- LaFe₂Ge₂ [No. 139]: r2SCAN+SOC cell volume 171.6 Å³, number of formula units Z 2
- Rb₂PdSSe [No. 44]: DFT (r2SCAN) cell volume (10 atoms) 280.5 Å³, volume per atom 28.05 Å³
- NbSiC₂ [No. 186]: DFT (PBE) cell volume 99.56 Å³, number of formula units Z 2, volume per atom 12.45 Å³
- HgCd₂ZnO₄ [No. 156]: DFT (PBEsol) cell volume 121.8 Å³, number of formula units Z 1
- ScCoZn [No. 74]: DFT (PBEsol) cell volume 171.3 Å³, number of formula units Z 4
- ordered MoGa₀.₇₅Al₄.₂₅ [No. 150]: DFT (r2SCAN) cell volume 363.8 Å³, number of atoms in the cell 24, volume per atom 15.16 Å³
- MgPtBi [F-43m]: r2SCAN+rVV10 cell volume 267.0 Å³, number of atoms in the cell 12
- SrPdP [P63/mmc]: DFT (r2SCAN) cell volume (6 atoms) 132.2 Å³
- SiO₂ [No. 15]: DFT (PBE) cell volume 374.0 Å³, number of atoms in the cell 24
- Li2AgFeF6 [R3]: r2SCAN+U cell volume (hexagonal axes, 30 atoms) 344.4 Å³, volume per atom 11.48 Å³
- GaAlN2 [R3m]: SevenNet-l3i5 (machine-learned potential) cell volume (hexagonal axes) 134.0 Å³, number of formula units Z 3
- SrHg₂Si₂ [No. 44]: DFT (PBE) cell volume 239.1 Å³, number of formula units Z 2, volume per atom 23.91 Å³
- Sr2SbBr [I41/amd]: r2SCAN+D4+SOC cell volume (16 atoms) 576.6 Å³
- TaNbP₂ [No. 44]: PET-OMAD-S (machine-learned potential) cell volume 372.2 Å³, number of formula units Z 6
- TaNb5InSb [P4mm]: DFT (r2SCAN) cell volume 150.8 Å³, number of formula units Z 1
- Ta₆RhIr [No. 200]: DFT (r2SCAN) cell volume 135.8 Å³, number of atoms in the cell 8
- PtAgCuAl [No. 216]: DFT (PBE) cell volume (16 atoms) 239.8 Å³
- AgCu₂BiSe₄ [No. 121]: DFT (r2SCAN) cell volume (16 atoms) 399.2 Å³
- Zr2GeSb3 [P-4m2]: DFT (PBEsol) cell volume (6 atoms) 131.9 Å³
- MgZnO₂ [No. 156]: rigid-ion Morse (force field) cell volume 94.75 Å³, number of formula units Z 2, volume per atom 11.84 Å³
- ordered MoSe₀.₅S₁.₅ [No. 6]: rev-vdW-DF2 cell volume (6 atoms) 110.6 Å³
- NiPt₃ [No. 129]: PET-OMat-S (machine-learned potential) cell volume (Z = 2) 115.5 Å³
- Ti₂TaSn [No. 131]: DFT (r2SCAN) cell volume 144.8 Å³, number of atoms in the cell 8
- As3GaN4 [P-4m2]: LAK cell volume (8 atoms) 116.9 Å³
- TaSn [No. 198]: TM cell volume (Z = 4) 156.4 Å³
- KHg₂ [No. 191]: r2SCAN+rVV10 cell volume 86.19 Å³, number of atoms in the cell 3
- BaPbSn₂Se₆ [No. 123]: DFT (PBEsol) cell volume (10 atoms) 288.0 Å³
- ScInN2 [Pna21]: DFT (r2SCAN) cell volume (16 atoms) 239.0 Å³
- CoAgAl [No. 156]: DFT (PBE) cell volume (Z = 1) 43.56 Å³
- Zr4Nb3VW4 [P2/m]: PET-OMAD-S (machine-learned potential) cell volume (Z = 1) 220.8 Å³
- Na₃Ag₈Pb [No. 160]: DFT (r2SCAN) cell volume (hexagonal axes) 747.4 Å³, number of atoms in the cell 36
- LaRu2Si2 [I4/mmm]: DFT (r2SCAN) cell volume 178.8 Å³, number of formula units Z 2